Mn(SCN)₂·4H₂O (space group P2₁/c)
functional: HSE
calculated bandgap energy: 4.99 eV

Mo₃WSe₄S₄ (space group P3m1)
functional: r²SCAN+rVV10
number of 3p electrons per sulfur atom in filled states: 4.3
centroid of the occupied S 3p PDOS (E_VBM = 0): -4.09 eV

Rb2U3O8(TeO3)2 (space group P-1)
functional: r²SCAN+rVV10
incompressibility: 36 GPa

cubic CaGeO₃ perovskite
functional: LDA
softest optical mode frequency at q = 0 (negative if unstable): 109.6 cm^-1

lead gallium oxide (PbGa₂O₅) (space group Cmcm)
functional: r²SCAN
electron effective mass for density of states calculations: 0.23 m0
conduction-band effective DOS at room temperature: 2.8e+18 cm^-3
energy separation between the two lowest conduction bands: 1.70 eV
hole effective mass: 1.4 m0
hole DOS effective mass: 4.9 m0
Nv at room temperature: 2.8e+20 cm^-3

BiPd on an amorphous HfO₂ substrate
functional: r²SCAN
remark: a learned potential made the glass
Φm,vac (separated metal slab): 4.108 eV
work of separation with slabs frozen at the interface geometry: 0.199 J m⁻²

K₄UO₁₀P₂ (space group P4₂/nmc)
functional: r²SCAN
average vibrational frequency of the potassium atoms: 117 cm^-1
average vibrational frequency of the uranium atoms: 160 cm^-1
average vibrational frequency of the phosphorus atoms: 623 cm^-1
average vibrational frequency of the oxygen atoms: 447 cm^-1

VCo4Ga5 (space group P4/mmm)
functional: r²SCAN
avg. Bader charge (V): 0.64 e
avg. Bader charge (Co): -0.33 e
avg. Bader charge (Ga): 0.14 e